First-principles data

## YAuIn2 (space group I4/mmm), (114) surface
DFT-r2SCAN results
work function: 3.91 eV

## Y<sub>2</sub>VIr<sub>4</sub>Si<sub>3</sub> (space group P-4m2, tetragonal)
DFT-r2SCAN results
remark: metallic, and in good metals electrons carry most of the heat
bulk over shear modulus: 2.65
longitudinal sound speed: 5.14 km/s
transverse sound speed: 2.58 km/s
mean sound speed: 2.89 km/s
Debye temperature: 336 K
minimum lattice thermal conductivity: 0.87 W/(m K)

## CsYTe<sub>3</sub>O<sub>8</sub> (space group R-3, rhombohedral)
PBE0 results
energy of formation: -1.70 eV/atom

## β-Al<sub>0.5</sub>In<sub>0.25</sub>Ga<sub>1.25</sub>O<sub>3</sub>–β-Ga<sub>1.5</sub>Al<sub>0.5</sub>O<sub>3</sub> heterointerface grown on β-Ga<sub>2</sub>O<sub>3</sub>(001)
a dielectric-dependent hybrid + spin-orbit coupling results
electron barrier from the first layer into the second: 0.204 eV
computed first layer's gap: 5.159 eV
computed second layer's gap: 5.391 eV

## HfN (space group P6<sub>3</sub>/mmc, hexagonal), P63/mmc before relaxation
GW (G0W0@PBE) results
remark: doubtful
mean Fermi velocity: 7.110 10⁵ m/s

## SrCaMgAs<sub>2</sub> (space group Cmc2<sub>1</sub>, orthorhombic)
r2SCAN+rVV10 results
energy above hull: 0.0 meV/atom
cohesive energy: 3.72 eV/atom
density: 3.81 g/cm³

## BaPd<sub>2</sub>InGa (space group P4/nmm, tetragonal)
DFT-r2SCAN results
resistivity times mean free path along worst axis: 35.5 ×10⁻¹⁶ Ω m²

## HfZrTiSe<sub>6</sub> (space group P312, trigonal), under an applied pressure of 2 GPa
rVV10 results
lowest optical phonon at the zone centre (negative if imaginary): 61.62 cm⁻¹

## scheelite-type CsO4Ru
DFT-r2SCAN results
nearest neighbours (Ru–O): 1.72 Å
nearest neighbours (Cs–O): 3.12 Å

## Cs<sub>2</sub>PbCl<sub>2</sub>At<sub>2</sub> (space group I4/mmm, tetragonal), neutral Va<sub>Pb</sub> defect, 35-atom supercell, elemental reference states
DFT-PBEsol results
remark: doubtful
defect formation energy: 3.24 eV

## Zn<sub>2</sub>SnS<sub>4</sub> (space group I-42m, tetragonal)
DFT-PBEsol results
volume: 21.8 Å³/atom

## Y<sub>2</sub>IrIn<sub>8</sub> (space group P4/mmm, tetragonal)
DFT-r2SCAN results
states at the Fermi level: 0.36 per eV per atom

## CdZrBr<sub>6</sub> (space group P-31c, trigonal)
r2SCAN+U, scaled to measurement results
energy of Mn²⁺'s emission from r2SCAN+U: 1.90 eV

## Nb<sub>4</sub>FeP (space group P4/mcc, tetragonal)
DFT-r2SCAN results
colour CIELAB (L*): 81
colour CIELAB (a*): -1
colour CIELAB (b*): 1
colour CIELAB (C*): 2

## La<sub>2</sub>IrSn<sub>2</sub> (space group C2/m, monoclinic)
DFT-r2SCAN results
interband ε2 (0.5 eV): 45
interband ε2 (0.75 eV): 37
interband ε2 (1 eV): 27
interband ε2 (1.25 eV): 22
interband ε2 (1.5 eV): 19
interband ε2 (2 eV): 14

## TiMnCoGe (space group F-43m, cubic)
DFT-r2SCAN results
largest shear thickness coupling k2: 0.7 %
largest clamped film e31f: 0.74 C/m²
largest harvesting figure: 1.1 GPa

## Sb<sub>2</sub>TeSe<sub>2</sub> (space group R3m, rhombohedral)
r2SCAN+rVV10 results
energy of formation: -0.23 eV/atom

## La<sub>2</sub>Zn<sub>7</sub>Sn (space group P-4m2, tetragonal)
DFT-r2SCAN results
resistivity times mean free path along worst axis: 25.4 ×10⁻¹⁶ Ω m²

## BaLa<sub>5</sub>S<sub>6</sub> (space group C2/m, monoclinic)
r2SCAN+rVV10 results
width of hyperbolic range: 0.00 eV
mean interband ε2 from 800 to 2500 nm: 2.7

## Pt<sub>4</sub>In (space group I4/m, tetragonal)
DFT-r2SCAN results
reflectance (450 nm): 60 %
reflectance (550 nm): 66 %
reflectance (633 nm): 66 %
reflectance (650 nm): 66 %

## BaAg<sub>2</sub>TiSe<sub>3</sub>S (space group P1, triclinic)
r2SCAN+rVV10 results
mean electron mass: 1.50 m_e

## C<sub>11</sub>H<sub>17</sub>N<sub>5</sub>S<sub>2</sub> (space group P-1, triclinic)
DFT-HSE06 results
computed least direct gap: 3.17 eV
computed band gap with spin-orbit coupling: 3.12 eV

## Ba<sub>2</sub>LaTaO<sub>6</sub> (space group C2/m, monoclinic), Mg<sub>La</sub> defect
DFT-HSE06 results
transition level above valence band (+1/-1): 1.01 eV
transition level below conduction band (+1/-1): 4.08 eV

## Hf6NiP2 (space group P-62m)
DFT-r2SCAN results
nearest neighbours (Hf–Ni): 2.54 Å
nearest neighbours (Hf–P): 2.77 Å